First-principles data

* Si5C3 in Cm, No. 8: non-SCC DFTB (tight binding) unit cell volume (Z = 2) 233.8 Å³
* Be4BC2 in R-3m, No. 166: r2SCAN volume of the unit cell (hexagonal axes, 42 atoms) 278.0 Å³
* In2O2ClBr in Pmm2, No. 25: r²SCAN+D3(BJ) unit cell volume 122.5 Å³, number of formula units Z 1
* pyrite-type PtP2: LDA unit cell volume (Z = 4) 182.1 Å³, volume per atom 15.18 Å³
* BiBeLi in P4/nmm, No. 129: WC unit cell volume (Z = 2) 113.2 Å³
* BaSr2AlO in P4/mmm: r2SCAN volume of the unit cell 146.2 Å³, number of atoms in the cell 5
* C8H6N2O2Te4 in P-1, No. 2: r²SCAN+D4 cell volume V 323.0 Å³, number of formula units Z 1, volume per atom 14.68 Å³
* Si3Ge3N8 in Pm, No. 6: PET-OMAD-S (machine-learned potential) unit cell volume 159.5 Å³, number of formula units Z 1
* HgPb3Se2Te2 in Amm2, No. 38: r2SCAN cell volume V 516.9 Å³, number of formula units Z 2
* Al2RhRu2Nb in P4mm, No. 99: SOGGA volume of the unit cell (Z = 1) 83.57 Å³
* CsPbF3 in R3c: LAK volume of the conventional unit cell (hexagonal axes) 666.8 Å³, number of atoms in the cell 30
* Sc2Ag3 in I4/mmm: r²SCAN+D3(BJ)-ATM conventional cell volume (Z = 2) 189.3 Å³